With r²SCAN + spin-orbit coupling, we obtain for free carriers (electrons) in ZrAl3-type InPd3 (remark: The undoped crystal's own electrons and holes change the coefficient by 10 μV/K or more up to 10²¹ per cm³ at 300 K, up to 10²¹ at 600 K and up to 10²¹ at 900 K, and the second set's often at heavier doping and lower temperature too. Those values, of which some even have their sign reversed, hang on the overlap, and on giving electrons and holes the same relaxation time) a Seebeck coefficient at 900 K (doping 1e+18 per cm³) of -12 μV/K, a Seebeck coefficient at 900 K (doping 1e+19 per cm³) of -12 μV/K, a Seebeck coefficient at 900 K (doping 1e+20 per cm³) of -13 μV/K and a Seebeck coefficient at 900 K (doping 1e+21 per cm³) of -22 μV/K.